Task: estimate the r²SCAN result for TaGa2 (I41/amd).
Answer: reflectance (450 nm) 47 %, reflectance (550 nm) 55 %, reflectance (633 nm) 57 % and reflectance (650 nm) 57 %

Q: What does r²SCAN give for tetragonal Rh2NiNb (P4/mmm)?
A: The reflectance (450 nm) is 64 %, the reflectance (550 nm) is 65 %, the reflectance (633 nm) is 65 % and the reflectance (650 nm) is 65 %.

Q: What does r²SCAN give for orthorhombic Ni12B5As (Immm)?
A: The reflectance (450 nm) is 52 %, the reflectance (550 nm) is 58 %, the reflectance (633 nm) is 59 % and the reflectance (650 nm) is 60 %.

Task: estimate the r²SCAN result for monoclinic AlGa2Mg6 (C2/m).
Answer: reflectance (450 nm) 86 %, reflectance (550 nm) 84 %, reflectance (633 nm) 84 % and reflectance (650 nm) 85 %

Task: estimate the r²SCAN result for tetragonal SnRh2BaP (I4mm).
Answer: reflectance (450 nm) 38 %, reflectance (550 nm) 44 %, reflectance (633 nm) 49 % and reflectance (650 nm) 48 %

Q: What does r²SCAN give for orthorhombic CuRh2Mo (Pmmn)?
A: The reflectance (450 nm) is 64 %, the reflectance (550 nm) is 63 %, the reflectance (633 nm) is 62 % and the reflectance (650 nm) is 62 %.

Q: What does r²SCAN give for cubic Al12Mo (Im-3)?
A: The reflectance (450 nm) is 71 %, the reflectance (550 nm) is 69 %, the reflectance (633 nm) is 71 % and the reflectance (650 nm) is 71 %.

Q: What does r²SCAN give for tetragonal GaNb5Ge2 (I4/mcm)?
A: The reflectance (450 nm) is 50 %, the reflectance (550 nm) is 51 %, the reflectance (633 nm) is 52 % and the reflectance (650 nm) is 52 %.

Task: estimate the r²SCAN result for orthorhombic Al5Ag3Ca2 (Ibam).
Answer: reflectance (450 nm) 46 %, reflectance (550 nm) 55 %, reflectance (633 nm) 61 % and reflectance (650 nm) 62 %

Q: What does r²SCAN give for hexagonal Au6AgMg (P-6m2)?
A: The reflectance (450 nm) is 55 %, the reflectance (550 nm) is 76 %, the reflectance (633 nm) is 85 % and the reflectance (650 nm) is 86 %.

Task: estimate the r²SCAN result for Fe2NiB2 (P4/mbm).
Answer: reflectance (450 nm) 53 %, reflectance (550 nm) 52 %, reflectance (633 nm) 53 % and reflectance (650 nm) 54 %

Q: What does r²SCAN give for trigonal GaZn6Mg2 (P-3m1)?
A: The reflectance (450 nm) is 82 %, the reflectance (550 nm) is 81 %, the reflectance (633 nm) is 79 % and the reflectance (650 nm) is 79 %.